{"formula": "ScNi4As2", "sg": "P42/mnm", "xc": "DFT (r2SCAN)", "volume of the unit cell [Å³]": 184.2, "number of atoms in the cell": 14, "volume per atom [Å³]": 13.16}
{"formula": "monoclinic Cu1 Ga1 Hg2 S4", "sg": "C2, #5", "xc": "DFT (r2SCAN)", "volume of the unit cell (Z = 2) [Å³]": 352.4, "volume per atom [Å³]": 22.02}